| Crystal | Symmetry | Functional | Density [g/cm³] | Cohesive energy [eV/atom] | States at Fermi level [per eV per atom] |
|---|---|---|---|---|---|
| ZnCo2V | #225 | r2SCAN meta-GGA | 8.34 | 4.05 | 0.351 |